Computed values

| Crystal | Symmetry | Functional | Remark | Result |
|---|---|---|---|---|
| ordered Si0.125Ge0.875 | Cm, No. 8 | GGA-PBEsol | - | cell volume V 360.6 Å³; number of atoms in the cell 16 |
| RbLuSe2 | R-3m, No. 166 | DFT-LDA | - | cell volume (hexagonal axes) 327.2 Å³; number of atoms in the cell 12 |
| AlB2N3 | P3m1, No. 156 | rev-vdW-DF2 | doubtful: the cell's symmetry or starting geometry may have kept it from a lower structure | conventional cell volume 105.1 Å³; number of formula units Z 2 |
| Cs3LiHg2Cl9 | P-3m1, No. 164 | r2SCAN+rVV10 | - | cell volume 414.4 Å³; number of atoms in the cell 15; volume per atom 27.63 Å³ |